Simulation summary

Compound, Symmetry, Theory, Remark, Cell volume [Å³], Number of atoms in the cell
Pt2AgB, P-3m1, HSE12s, doubtful: it relaxed to a cell whose proportions differ from the given one's by over 8%, 57.38, 4